Formula  Space group  Functional  Remark  Magnetic moment [μB/atom]
hexagonal B2Ni13Tb3  P6/mmm  r2SCAN+rVV10  4f moments left out; the magnetic order is undecided  0.0
CsAgOsBr6  P312  r2SCAN+rVV10  -  0.0
MnIr2  P-3m1  DFT (r2SCAN)  -  0.0
lanarkite-type lead oxymolybdate  -  hybrid DFT (HSE06)  -  0.0